{"formula": "C₁₂H₁₆Cl₂AgN₄O₈", "sg": "P1̄", "xc": "HSE06+D3(BJ)", "unit cell volume (43 atoms) [Å³]": 427.1, "volume per atom [Å³]": 9.933}